{"compound": "BaPd₂Au₃", "space_group": "P6/mmm, #191", "method": "r2SCAN meta-GGA", "Ead of H using r²SCAN [eV]": -0.58}
{"compound": "(101̄1) NiAs-type cobalt monoantimonide surface", "system": "slab: large", "method": "r2SCAN meta-GGA", "Ead of H using r²SCAN [eV]": -0.64, "Ead of S using r²SCAN [eV]": -1.11, "E_ads(H) − E_ads(S) (r2SCAN) [eV]": 0.47}